Computed values

r2SCAN+rVV10 predicts that SnSO4(001) surface (Pnma, No. 62) (terminated by 2 O over Sn and S) has a directionally averaged tensile surface stress of -0.2 N/m.
the study of doping limits (r2SCAN+rVV10, against HSE06's band edges) gives ordered MgSe0.5S0.5 (I-42d, No. 122) an E_CBM − E_pin for n-type doping of -0.64 eV, a p-type Fermi-level pinning energy above the valence-band maximum of 0.46 eV and a minimum of the electron and hole doping limits of -0.64 eV.
r2SCAN predicts that LaCuOS (P4/nmm, No. 129) has a conduction-band density-of-states effective mass of 0.89 m0, a conduction-band effective DOS at room temperature of 2.1e+19 cm^-3, an energy offset of the second conduction band from the first of 0.38 eV, a hole eff. mass of 1.2 m0, a hole DOS effective mass of 2.4 m0 and an effective density of states in the valence band at room temperature of 9.6e+19 cm^-3.
PET-OMAD-S (machine-learned potential) predicts that V8Pd (I4/mmm, No. 139) (under 1.5 GPa) has a lowest zone-centre optic mode frequency (negative when imaginary) of 128.6 cm-1.